We ran r2SCAN meta-GGA on Ag2PbS2 (space group P-3m1) and found that its lowest zone-center optical phonon frequency (negative if imaginary) is 42.94 cm⁻¹, its direction-averaged CLTE at 300 K is 23.97 ×10⁻⁶ K⁻¹, its α⊥c(300 K) is 24.64 ×10⁻⁶ K⁻¹, its linear thermal expansion coefficient parallel to the c axis at 300 K is 22.64 ×10⁻⁶ K⁻¹, its heat-capacity-weighted average of the mode Grüneisen parameters at 300 K is 2.591 and its Cp(300 K) is 127.50 J/(mol K). When MnPd4PtAs (space group P4/mmm) is calculated with r2SCAN meta-GGA, the formation energy relative to the convex hull is 0.0 meV atom⁻¹, the atomization energy per atom is 4.49 eV/atom, the Fermi-level density of states is 0.26 per eV per atom, the γ_bare is 4.34 mJ/(mol K²), the calculated density is 11.41 g cm⁻³ and the formation energy with SOC is -0.448 eV/atom. When chalcopyrite MgSiAs2 (space group I-42d) is calculated with r2SCAN meta-GGA, the direction-averaged CLTE at 300 K is 4.379 ×10⁻⁶ K⁻¹, the heat-capacity-weighted average of the mode Grüneisen parameters at 300 K is 0.549, the Cp(300 K) is 88.72 J/(mol K) and the entropy at 298.15 K is 113.08 J/(mol K). When Cu2MgSc (space group Fm-3m) is calculated with r2SCAN meta-GGA, the direction-averaged CLTE at 300 K is 15.39 ×10⁻⁶ K⁻¹, the heat-capacity-weighted average of the mode Grüneisen parameters at 300 K is 1.644, the Cp(300 K) is 97.52 J/(mol K) and the entropy at 298.15 K is 136.64 J/(mol K). We ran PBEsol+DMFT on MnMo (space group P4/nmm) (remark: not the ground state) and found that its Sommerfeld coefficient is 23.32 mJ/(mol K²). When C4NTi5 (space group R-3m) is calculated with r²SCAN, harmonic, the r2SCAN vibrational entropy at 298 K is 129 J/(mol K), the r2SCAN maximum zone-center phonon frequency without the nonanalytic correction is 734 cm⁻¹, the max. imag. phonon freq. (r2SCAN, listed as negative, 0 if none) is 0 cm⁻¹, the r2SCAN frequency of the lowest optical mode at Γ (negative values denote imaginary frequencies) is 137 cm⁻¹, the phonon DOS centroid (r2SCAN) is 440 cm⁻¹ and the r2SCAN-calculated energy of zero-point motion is 81.8 meV atom⁻¹. We ran r²SCAN+rVV10 on Ba3SrPd2 (space group C2/m) and found that its formation energy relative to the convex hull is 15 meV atom⁻¹, its atomization energy per atom is 3.33 eV/atom, its Fermi-level density of states is 0.44 per eV per atom, its γ_bare is 6.24 mJ/(mol K²) and its calculated density is 4.58 g cm⁻³. When ordered Ba0.5Ca0.5HPO4 (space group P21/c) is calculated with r2SCAN meta-GGA, the isochoric molar heat capacity at 50 K is 21.7 J/(mol K), the isochoric molar heat capacity at 100 K is 50.4 J/(mol K), the isochoric molar heat capacity at 200 K is 84.0 J/(mol K), the isochoric molar heat capacity at 298 K is 105.7 J/(mol K), the isochoric molar heat capacity at 600 K is 141.4 J/(mol K) and the isochoric molar heat capacity at 1000 K is 158.2 J/(mol K). We ran PET-OMat, harmonic, on a structure that the potential relaxed and DFT didn't on Sc3RhB2 (space group Pmmm) and found that its upper edge divided by lower edge of the lowest-frequency gap in the phonon spectrum computed with a machine-learning force field (1 without a gap) is 1, its ZPE (MLIP) is 58.7 meV atom⁻¹ and its MLIP vibrational entropy S_vib at 298 K is 137.4 J/(mol K). When Mn8Si (space group I4/mmm) is calculated with PBEsol+DMFT, the Sommerfeld coefficient is 51.489 mJ/(mol K²). We ran r2SCAN meta-GGA on Nb2NiSi2 (space group C2/m) and found that its formation energy relative to the convex hull is 25 meV atom⁻¹, its atomization energy per atom is 6.11 eV/atom, its Fermi-level density of states is 0.17 per eV per atom, its γ_bare is 2.00 mJ/(mol K²) and its calculated density is 7.04 g cm⁻³. We ran PBEsol+DMFT on AlRu2Sc2 (space group Immm) and found that its Sommerfeld coefficient is 9.050 mJ/(mol K²). When Mg5Rh2Ag (space group Pbam) is calculated with r2SCAN meta-GGA, the formation energy relative to the convex hull is 73 meV atom⁻¹, the atomization energy per atom is 3.09 eV/atom, the Fermi-level density of states is 0.49 per eV per atom, the γ_bare is 9.28 mJ/(mol K²) and the calculated density is 5.38 g cm⁻³. We ran r²SCAN+U on LuO6Pu2 (space group Immm) and found that its formation energy relative to the convex hull is 3 meV atom⁻¹, its Fermi-level density of states is 0.12 per eV per atom, its γ_bare is 2.52 mJ/(mol K²), its calculated density is 11.17 g cm⁻³ and its D(EF) with spin-orbit interaction is 0.13 per eV per atom. We ran r2SCAN meta-GGA on Ba2Nb5O9 (space group P4/mmm) and found that its mass-specific heat capacity at 300 K is 0.372 J/(g K) and its Cel is 2 J/(mol K). We ran PBEsol+DMFT on Fe2LaSi (space group C2/m) and found that its Sommerfeld coefficient is 72.56 mJ/(mol K²). When the (110) surface of ScRuIn (space group I4mm) (4.7 Å film) is calculated with PBEsol+DMFT, the Sommerfeld coefficient is 7.302 mJ/(mol K²). We ran r2SCAN meta-GGA on Ta2V (space group Cmcm) and found that its formation energy relative to the convex hull is 55 meV atom⁻¹, its atomization energy per atom is 6.88 eV/atom, its Fermi-level density of states is 0.52 per eV per atom, its γ_bare is 3.63 mJ/(mol K²), its calculated density is 13.67 g cm⁻³ and its formation energy with SOC is -0.026 eV/atom. When V3P (space group Pm-3n) is calculated with PBEsol+DMFT, the Sommerfeld coefficient is 4.844 mJ/(mol K²). When Al7AuCa2 (space group P4mm) is calculated with r2SCAN meta-GGA, the formation energy relative to the convex hull is 0.0 meV atom⁻¹, the atomization energy per atom is 3.67 eV/atom, the Fermi-level density of states is 0.24 per eV per atom, the γ_bare is 5.6 mJ/(mol K²), the calculated density is 3.78 g cm⁻³ and the formation energy with SOC is -0.409 eV/atom. When TiRu3 (space group Pm-3m) is calculated with PBEsol+DMFT, the Sommerfeld coefficient is 12.712 mJ/(mol K²). When GeS2 (space group P63mc) (element: Ge) is calculated with r²SCAN+rVV10, harmonic, at constant volume, the Cv (r2SCAN, harmonic, T = 298 K) is 66.6 J/(mol K). Measurements on GeS2 (phase not stated) find a heat capacity of 15.702 cal/(mol K) (298 K). We ran PBEsol+DMFT on the CGa2Ti6(111) surface (space group Fm-3m) (14.0-Å-thick slab) and found that its Sommerfeld coefficient is 45.414 mJ/(mol K²). When Cl5I3Pu3 (space group P-62m) is calculated with r²SCAN+U, the formation energy relative to the convex hull is 61 meV atom⁻¹, the Fermi-level density of states is 0.97 per eV per atom, the γ_bare is 25.1 mJ/(mol K²), the calculated density is 5.15 g cm⁻³ and the D(EF) with spin-orbit interaction is 0.94 per eV per atom.